{"compound": "film of hexagonal SrIn2P2(10-10) on cubic BaSnO3(110)", "method": "r2SCAN+rVV10", "work of separation W_sep [J m-2]": 1.03, "minimum distance across the interface d_min [Å]": 2.09, "dipole-induced potential shift at the interface [eV]": -1.18}
{"compound": "Nb5Si3(101) surface", "space_group": "No. 140", "system": "outermost layer half a plane of Si, subsurface Nb", "method": "r²SCAN", "surface energy γ [J m-2]": 2.66}